{"compound": "MnRb2Cl5Br", "space_group": "I4mm, tetragonal", "method": "TASK", "magnetic moment per atom [μ_B/atom]": 0.33}
{"compound": "Pd2CoFe5N2", "space_group": "I4/mmm, tetragonal", "method": "r2SCAN", "magnetic moment per atom [μ_B/atom]": 1.65}
{"compound": "AlCaO2", "space_group": "I4_1/a, tetragonal", "method": "r2SCAN", "magnetic moment per atom [μ_B/atom]": 0.00}
{"compound": "CuIrNi6", "space_group": "Cmmm, orthorhombic", "method": "r2SCAN", "magnetic moment per atom [μ_B/atom]": 0.57}